Computed values

HSE06 run on Ba2OI2 [Ibam] finished: conventional cell volume (20 atoms) = 733.2 Å³
r²SCAN run on Li2NbOF5 [Cm] finished: conventional cell volume = 192.6 Å³, number of formula units Z = 2, volume per atom = 10.70 Å³
PBEsol run on SrMg2FeH8 [P-3m1, No. 164] finished: conventional cell volume = 111.3 Å³, number of atoms in the cell = 12
rev-vdW-DF2 run on WMo3Se2Te6 [P3m1, No. 156] finished: conventional cell volume (12 atoms) = 291.4 Å³
GFN1-xTB (tight binding) run on Mo4TeS7 [R3m, No. 160] (remark: doubtful: it relaxed to a cell whose proportions differ from the given one's by over 8%) finished: conventional cell volume (hexagonal axes) = 659.1 Å³, number of formula units Z = 3
r2SCAN+rVV10 run on Mg5SeS4 [R-3m, No. 166] finished: conventional cell volume (hexagonal axes) = 540.6 Å³, number of formula units Z = 3, volume per atom = 18.02 Å³
r²SCAN run on NaCuTeF [P4/nmm, No. 129] finished: conventional cell volume (Z = 2) = 163.9 Å³
r²SCAN run on InMn4NiSe8 [F-43m, No. 216] (remark: doubtful) finished: conventional cell volume (56 atoms) = 1237 Å³, volume per atom = 22.09 Å³
rev-vdW-DF2 run on CdSbO2F [P2_1/m, No. 11] finished: conventional cell volume (10 atoms) = 157.0 Å³, volume per atom = 15.70 Å³
r2SCAN+SOC run on CaLaSe2 [R-3m, No. 166] finished: conventional cell volume (hexagonal axes) = 326.8 Å³, number of atoms in the cell = 12
OFR2 run on NbIr7 [Fm-3m] finished: conventional cell volume (Z = 4) = 461.6 Å³, volume per atom = 14.42 Å³
r²SCAN run on MgCd3S3Se [P3m1, No. 156] finished: conventional cell volume (8 atoms) = 204.5 Å³
PBEsol run on CuInSn [P4/nmm] finished: conventional cell volume (6 atoms) = 125.4 Å³, volume per atom = 20.90 Å³
LDA run on Rh3Zn [P6_3/mmc, No. 194] finished: conventional cell volume (8 atoms) = 105.4 Å³, volume per atom = 13.18 Å³
BEEF-vdW run on Al3BN2P2 [P-4m2, No. 115] finished: conventional cell volume = 104.7 Å³, number of atoms in the cell = 8
MACE-MPA-0 (machine-learned potential) run on Nb3CO2 [P-3m1] finished: conventional cell volume = 142.7 Å³, number of formula units Z = 2